First-principles data

crystal & symmetry & theory & CIELAB lightness & colour parameter a* & b* value & CIELAB chroma C* \\
\hline
La3Zn2Si2 & C2/m & r2SCAN & 77 & -1 & 2 & 2 \\
MnRhCuSn & F-43m & r2SCAN & 72 & 5 & 0.00 & 5 \\
La6Ga2N & C2/m & r2SCAN & 80 & -2 & 0.00 & 2 \\
Y3Mg3PdCuAl & P-6 & r2SCAN & 84 & -3 & 6 & 7 \\